DFT results

In2Se5 (Cc) by r2SCAN+rVV10 -> unit cell volume (28 atoms) 775.9 Å³